Computed values

Task: estimate the PBEsol+D3 result for rhombohedral As1 I1 Sr2(11-20) [No. 166] (4.6 Å slab) (remark: doubtful: it includes the strain energy of another functional's geometry).
Answer: surface energy 0.70 J/m2

Q: What does r2SCAN+rVV10 give for orthorhombic Sb1 Se2(112) [No. 36]?
A: The surface energy is 0.36 J/m2.